Task: estimate the r²SCAN+rVV10 result for Fr6ICl5 (C2/m).
Answer: field gradient Vzz (I) -1.08 ×10²¹ V/m², field gradient's asymmetry (I) 0.10, quadrupole coupling size (I) 18.0 MHz and highest NQR line (I) 5.39 MHz

Task: estimate the r²SCAN result for Na3In3TeS8 (R-3m).
Answer: field gradient Vzz (Na) -0.23 ×10²¹ V/m², field gradient's asymmetry (Na) 0.70, quadrupole coupling size (Na) 0.591 MHz, highest NQR line (Na) 0.319 MHz, field gradient Vzz (In) 1.08 ×10²¹ V/m² and field gradient's asymmetry (In) 0.89

Q: What does r²SCAN give for Ca4Au3Ge (calcium gold germanide) (I4/mmm)?
A: The field gradient Vzz (Ca) is 0.63 ×10²¹ V/m², the field gradient's asymmetry (Ca) is 0.68, the quadrupole coupling size (Ca) is 0.624 MHz, the highest NQR line (Ca) is 0.127 MHz, the field gradient Vzz (Ge) is 2.59 ×10²¹ V/m² and the field gradient's asymmetry (Ge) is 0.00.

Q: What does r²SCAN give for CaPd3Rh4O12 (calcium palladium rhodium oxide) (Im-3)?
A: The field gradient Vzz (Ca) is 0.00 ×10²¹ V/m², the field gradient Vzz (Rh) is 5.89 ×10²¹ V/m², the field gradient's asymmetry (Rh) is 0.00, the field gradient Vzz (O) is -9.82 ×10²¹ V/m², the field gradient's asymmetry (O) is 0.55 and the quadrupole coupling size (O) is 6.08 MHz.

Task: estimate the r²SCAN+rVV10 result for PdCr(NH3)4O4 (I4_1/amd).
Answer: field gradient Vzz (Cr) 0.38 ×10²¹ V/m², field gradient's asymmetry (Cr) 0.00, quadrupole coupling size (Cr) 1.37 MHz, highest NQR line (Cr) 0.685 MHz, field gradient Vzz (O) 3.12 ×10²¹ V/m² and field gradient's asymmetry (O) 0.08

Task: estimate the r²SCAN result for InAl7N8 (Cm).
Answer: field gradient Vzz (In) 2.61 ×10²¹ V/m², field gradient's asymmetry (In) 0.34, quadrupole coupling size (In) 48.7 MHz and highest NQR line (In) 8.04 MHz

Q: What does r²SCAN give for intermetallic Sr8AuIn2 (C2/m)?
A: The field gradient Vzz (In) is -8.65 ×10²¹ V/m², the field gradient's asymmetry (In) is 0.65, the quadrupole coupling size (In) is 162 MHz and the highest NQR line (In) is 26.0 MHz.

Task: estimate the r²SCAN+rVV10 result for C17H12ClNO5 (P-1).
Answer: field gradient Vzz (N) -8.29 ×10²¹ V/m², field gradient's asymmetry (N) 0.05, quadrupole coupling size (N) 4.10 MHz, highest NQR line (N) 3.13 MHz, field gradient Vzz (Cl) 35.2 ×10²¹ V/m² and field gradient's asymmetry (Cl) 0.15

Task: estimate the r²SCAN result for Pd2Cu2Au (C2/m).
Answer: field gradient Vzz (Pd) -0.31 ×10²¹ V/m², quadrupole coupling size (Pd) 5.01 MHz, highest NQR line (Pd) 1.44 MHz, field gradient Vzz (Cu) 0.79 ×10²¹ V/m² and field gradient's asymmetry (Cu) 0.52

Q: What does r²SCAN give for intermetallic MgPt5Bi (P4/mmm)?
A: The field gradient Vzz (Mg) is -0.22 ×10²¹ V/m², the field gradient's asymmetry (Mg) is 0.00, the quadrupole coupling size (Mg) is 1.04 MHz, the highest NQR line (Mg) is 0.312 MHz, the field gradient Vzz (Bi) is -10.3 ×10²¹ V/m² and the field gradient's asymmetry (Bi) is 0.00.

Q: What does r²SCAN+rVV10 give for Y2As (yttrium arsenide) (Pnma)?
A: The field gradient Vzz (As) is 5.13 ×10²¹ V/m², the field gradient's asymmetry (As) is 0.65, the quadrupole coupling size (As) is 38.6 MHz and the highest NQR line (As) is 20.6 MHz.

Q: What does r²SCAN give for Tl3(CO3)F (P63/m)?
A: The field gradient Vzz (Tl) is -13.0 ×10²¹ V/m², the field gradient's asymmetry (Tl) is 0.95, the field gradient Vzz (C) is 2.99 ×10²¹ V/m², the field gradient's asymmetry (C) is 0.00, the field gradient Vzz (O) is 11.0 ×10²¹ V/m² and the field gradient's asymmetry (O) is 0.85.

Task: estimate the r²SCAN result for intermetallic SrPdGa (Pbcm).
Answer: field gradient Vzz (Sr) -5.79 ×10²¹ V/m², field gradient's asymmetry (Sr) 0.24, quadrupole coupling size (Sr) 42.7 MHz, highest NQR line (Sr) 7.08 MHz, field gradient Vzz (Pd) 9.91 ×10²¹ V/m² and field gradient's asymmetry (Pd) 0.26

Task: estimate the r²SCAN+rVV10 result for K4Ce3InSe8 (potassium cerium indium selenide) (R-3m).
Answer: field gradient Vzz (In) -0.17 ×10²¹ V/m², field gradient's asymmetry (In) 0.00, quadrupole coupling size (In) 3.26 MHz and highest NQR line (In) 0.543 MHz

Task: estimate the r²SCAN result for RuO3 (P6322).
Answer: field gradient Vzz (Ru) 0.58 ×10²¹ V/m², field gradient's asymmetry (Ru) 0.00, quadrupole coupling size (Ru) 6.43 MHz, highest NQR line (Ru) 1.93 MHz, field gradient Vzz (O) 4.30 ×10²¹ V/m² and field gradient's asymmetry (O) 0.06

Task: estimate the r²SCAN result for Y2Ni3P4 (P-4m2).
Answer: field gradient Vzz (Y) 1.29 ×10²¹ V/m² and field gradient's asymmetry (Y) 0.16